When cubic SrSnF6 (strontium tin fluoride) (#225) is calculated with HSE06 hybrid DFT, the unit cell volume is 674.0 Å³ and the number of formula units Z is 4.

When Na2Si6O13 (P21/c) is calculated with r2SCAN meta-GGA, the unit cell volume (Z = 2) is 595.6 Å³.

We ran r2SCAN meta-GGA on Sc4IrNi2Zn (R-3m) and found that its unit cell volume (hexagonal axes, Z = 3) is 399.7 Å³.

When Rh2Co3Ru (P-1) is calculated with r2SCAN meta-GGA (remark: doubtful), the unit cell volume (6 atoms) is 74.93 Å³.